| formula | space group | theory | cell volume V [Å³] | number of atoms in the cell |
|---|---|---|---|---|
| antifluorite potassium monoxide | - | PBEsol | 255.7 | 12 |
| K3TiCl2F4 | P4/mmm, tetragonal | r2SCAN+U | 212.6 | 10 |